Ni<sub>2</sub>SbSr<sub>5</sub> in I4/mcm by r²SCAN → net spin moment (with spin-orbit coupling) 0.26 μB per formula unit